compound & symmetry & system & functional & result & measured \\
\hline
tetragonal CaCu$_{2}$GeSi & I4mm, No. 107 & - & r²SCAN & E above hull 1 meV/atom; energy of cohesion 4.11 eV per atom; density of states at the Fermi level 0.29 per eV per atom; γ$_{bare}$ 3.45 mJ/(mol K²); D$_{calc}$ 5.35 g/cm³ & - \\
Pd15PtZn4 & P4/mmm & - & r²SCAN & E above hull 34 meV/atom; energy of cohesion 3.92 eV per atom; density of states at the Fermi level 1.20 per eV per atom; γ$_{bare}$ 56.8 mJ/(mol K²); D$_{calc}$ 11.67 g/cm³; formation enthalpy with spin-orbit coupling -0.264 eV per atom & - \\
orthorhombic ScZr$_{2}$ & Cmcm, No. 63 & - & r²SCAN & phonon contribution to the entropy (T = 50 K) 9.6 J/(mol K); phonon contribution to the entropy (T = 100 K) 36.0 J/(mol K); phonon contribution to the entropy (T = 200 K) 78.6 J/(mol K); phonon contribution to the entropy (T = 298 K) 106.5 J/(mol K); phonon contribution to the entropy (T = 600 K) 157.5 J/(mol K); phonon contribution to the entropy (T = 1000 K) 195.3 J/(mol K) & - \\
tetragonal AgTi & P4/mmm, No. 123 & - & PBEsol+DMFT & electronic specific-heat coefficient γ 8.904 mJ/(mol K²) & - \\
orthorhombic Ru$_{5}$SiTa$_{2}$ & Pbam, No. 55 & - & r²SCAN & E above hull 0.0 meV/atom; energy of cohesion 7.01 eV per atom; density of states at the Fermi level 0.51 per eV per atom; γ$_{bare}$ 9.68 mJ/(mol K²); D$_{calc}$ 13.02 g/cm³; formation enthalpy with spin-orbit coupling -0.508 eV per atom & - \\
Ru2CuAl6 & C2/c & - & PBEsol+DMFT & electronic specific-heat coefficient γ 10.035 mJ/(mol K²) & - \\
orthorhombic CoCu$_{2}$Sc$_{4}$ & Cmmm, No. 65 & - & r²SCAN & E above hull 91 meV/atom; energy of cohesion 4.25 eV per atom; density of states at the Fermi level 0.49 per eV per atom; γ$_{bare}$ 7.98 mJ/(mol K²); D$_{calc}$ 4.72 g/cm³ & - \\
monoclinic Au$_{2}$CaGa$_{5}$ & C2/m, No. 12 & - & r²SCAN & E above hull 79 meV/atom; energy of cohesion 3.25 eV per atom; density of states at the Fermi level 0.34 per eV per atom; γ$_{bare}$ 6.40 mJ/(mol K²); D$_{calc}$ 8.47 g/cm³; formation enthalpy with spin-orbit coupling -0.369 eV per atom & - \\
cubic Mn & I$\bar{4}$3m, No. 217 & - & r²SCAN & phonon contribution to the entropy (T = 50 K) 2.4 J/(mol K); phonon contribution to the entropy (T = 100 K) 9.7 J/(mol K); phonon contribution to the entropy (T = 200 K) 22.8 J/(mol K); phonon contribution to the entropy (T = 298 K) 31.9 J/(mol K); phonon contribution to the entropy (T = 600 K) 48.7 J/(mol K); phonon contribution to the entropy (T = 1000 K) 61.4 J/(mol K) & standard entropy 7.3 cal/(mol K) (298 K) \\
cubic FeGaSi & F$\bar{4}$3m, No. 216 & - & PBEsol+DMFT & electronic specific-heat coefficient γ 7.338 mJ/(mol K²) & - \\
orthorhombic N$_{2}$Sc$_{2}$Ti & Immm, No. 71 & fixed Sc$_{2}$ZrN$_{2}$ cell & PBEsol+DMFT & electronic specific-heat coefficient γ 9.625 mJ/(mol K²) & - \\
triclinic BaMgMoO$_{5}$ & P$\bar{1}$, No. 2 & - & PET-MAD, harmonic, on a structure that the potential relaxed and DFT didn't & upper edge divided by lower edge of the lowest-frequency gap in the phonon spectrum computed with a machine-learning force field (1 without a gap) 1.11; MLIP zero-point energy E$_{ZPE}$ 64.4 meV/atom; vibrational entropy at 298 K from a machine-learning potential 186.4 J/(mol K) & - \\